RbEuGaTe₃ (Cmcm) by r2SCAN+rVV10 → unit cell volume (24 atoms) 877.7 Å³, volume per atom 36.57 Å³
antimony selenide iodide (Pnma) by r2SCAN+D4 → unit cell volume (12 atoms) 390.8 Å³
Pb₃HgTe₄ (Cmmm) by GFN1-xTB (tight binding) → unit cell volume (Z = 2) 471.7 Å³
Hg₃SiSe₂F₆ (P-3m1) by r2SCAN+rVV10 → unit cell volume 211.0 Å³, number of atoms in the cell 12
magnesium metasilicate (C2/m) by r²SCAN → unit cell volume (20 atoms) 181.8 Å³, volume per atom 9.090 Å³
Mg₄Te₃O (P-43m) by HSE06 → unit cell volume 209.7 Å³, number of formula units Z 1, volume per atom 26.21 Å³
Sr₂VSeS₄ (P-1) by r2SCAN+rVV10 → unit cell volume (Z = 2) 398.7 Å³
Tl₃LaO₆ (Ia-3) by r²SCAN → unit cell volume (Z = 8) 1266 Å³, volume per atom 15.83 Å³
TiV (Pmmn) by PBEsol → unit cell volume (Z = 2) 58.83 Å³
PbSnS2 (P21/m) by r²SCAN → unit cell volume 210.2 Å³, number of formula units Z 2
layered LiRhO2 (R-3m) by PET-MAD-S 1.6 (machine-learned potential) → unit cell volume (hexagonal axes) 111.9 Å³, number of atoms in the cell 12
ordered Ta₀.₂₅Nb₁.₇₅N₃ (Pm) by r²SCAN → unit cell volume 199.9 Å³, number of atoms in the cell 20, volume per atom 9.995 Å³